* Tl2Po3 [C2/c]: r2SCAN+rVV10 energy above hull 8 meV/atom, cohesive energy 2.57 eV/atom, density 9.61 g/cm³, formation energy with spin-orbit coupling -0.093 eV/atom
* K₄AmO₄ [C2/m]: r²SCAN energy above hull 30 meV/atom, cohesive energy 3.81 eV/atom, density 4.37 g/cm³, formation energy with spin-orbit coupling -1.961 eV/atom
* LiGaI₃ [P2₁/m]: r2SCAN+rVV10 energy above hull 0.0 meV/atom, cohesive energy 2.68 eV/atom, density 4.52 g/cm³, formation energy with spin-orbit coupling -0.866 eV/atom
* UO₂(NO₃)₂·6H₂O [Cmc2₁]: r2SCAN+rVV10 energy above hull 0.0 meV/atom, cohesive energy 4.08 eV/atom, density 3.02 g/cm³, formation energy with spin-orbit coupling -1.207 eV/atom [experiment: density 2.807 g/cm³, formation enthalpy -3197.8 kJ/mol for UO2(NO3)2(H2O)6 (298 K)]
* BaHgSnS4 [Ama2]: r2SCAN+rVV10 energy above hull 4 meV/atom, cohesive energy 3.72 eV/atom, density 4.97 g/cm³, formation energy with spin-orbit coupling -1.046 eV/atom [experiment: BaHgSnS4 (β, orthorhombic): density 4.96 g/cm³ (directly measured density)]
* Ra₂PaF₁₁ [Ibam]: r²SCAN energy above hull 1 meV/atom, cohesive energy 4.84 eV/atom, density 5.25 g/cm³, formation energy with spin-orbit coupling -3.493 eV/atom
* TlFe₂Se₂ [Cmcm]: r²SCAN energy above hull 26 meV/atom, cohesive energy 3.66 eV/atom, density 7.22 g/cm³, formation energy with spin-orbit coupling -0.341 eV/atom
* NaLi₂VS₄ [I4̄2m]: r²SCAN energy above hull 21 meV/atom, cohesive energy 3.83 eV/atom, density 2.05 g/cm³